First-principles data

Compound; Space group; Functional; Result
Ra(HF2)2; #70; r²SCAN; "hole mass (along b) 6.5 m_e; hole mass (along c) 13 m_e; hole mass (along a) 15 m_e"
Cs2Ce(BO3)2; #166; r²SCAN; hole mass (in the ab plane) 1.7 m_e
GeSi2H; P-3m1; r2SCAN+rVV10; "hole mass (in the ab plane) 0.29 m_e; hole mass (along c) 40 m_e"
Ba3Y2O6; #139; r²SCAN; hole mass (in the ab plane) 1.1 m_e